DFT results

According to r2SCAN+rVV10, Te-I (at T = 600 K) has a median mean free path of heat carriers of 11 nm, a median group velocity of heat-carrying phonons of 1.6 km s⁻¹ and a median phonon lifetime (heat-carrying modes) of 6.3 ps.
According to r2SCAN+U, Sr2MnGaO5 in Ima2 (at 300 K) has a median mean free path of heat carriers of 27 nm, a median group velocity of heat-carrying phonons of 3.2 km s⁻¹ and a median phonon lifetime (heat-carrying modes) of 9.1 ps.
At the r²SCAN level, BaCa₃F₈ in Pm3̄m (at T = 300 K) shows a median mean free path of heat carriers of 13 nm, a median group velocity of heat-carrying phonons of 2.7 km s⁻¹ and a median phonon lifetime (heat-carrying modes) of 3.8 ps.
According to r²SCAN, Sr2ZnWO6 in P21/c (at 300 K) has a median mean free path of heat carriers of 8.4 nm, a median group velocity of heat-carrying phonons of 2.4 km s⁻¹ and a median phonon lifetime (heat-carrying modes) of 3.7 ps.
According to r²SCAN, zircon-type YAsO4 in I41/amd (at 600 K) has a median mean free path of heat carriers of 16 nm, a median group velocity of heat-carrying phonons of 3.5 km s⁻¹ and a median phonon lifetime (heat-carrying modes) of 4.3 ps.
At the r²SCAN level, Li₅NBr₂ in Immm (at T = 300 K) shows a median mean free path of heat carriers of 20 nm, a median group velocity of heat-carrying phonons of 2.4 km s⁻¹ and a median phonon lifetime (heat-carrying modes) of 7.3 ps.
According to r2SCAN+U, MnNbO₃ in P1̄ (at T = 300 K) has a median mean free path of heat carriers of 40 nm, a median group velocity of heat-carrying phonons of 3.3 km s⁻¹ and a median phonon lifetime (heat-carrying modes) of 10 ps.
According to r2SCAN+rVV10, TiAt2 in P-3m1 (at 300 K) has a median mean free path of heat carriers of 24 nm, a median group velocity of heat-carrying phonons of 1.1 km s⁻¹ and a median phonon lifetime (heat-carrying modes) of 18 ps.
At the r2SCAN+U level, NiSeO₄ in Cmcm (at T = 600 K) shows a median mean free path of heat carriers of 17 nm, a median group velocity of heat-carrying phonons of 3.0 km s⁻¹ and a median phonon lifetime (heat-carrying modes) of 4.9 ps.
According to r²SCAN, Sm₃TaO₇ in C222₁ (at T = 600 K) has a median mean free path of heat carriers of 16 nm, a median group velocity of heat-carrying phonons of 2.8 km s⁻¹ and a median phonon lifetime (heat-carrying modes) of 6.4 ps.
At the r2SCAN+rVV10 level, Sr3ScP3 in Pnma (at 600 K) shows a median mean free path of heat carriers of 9.8 nm, a median group velocity of heat-carrying phonons of 2.3 km s⁻¹ and a median phonon lifetime (heat-carrying modes) of 4.4 ps.
At the r2SCAN+U level, MgNiGeO₄ in Imma (at T = 300 K) shows a median mean free path of heat carriers of 140 nm, a median group velocity of heat-carrying phonons of 4.3 km s⁻¹ and a median phonon lifetime (heat-carrying modes) of 36 ps.